First-principles data

CoCrO$_{4}$ (I4$_{1}$md) by r2SCAN+U => D(E$_{F}$) 0.22 per eV per atom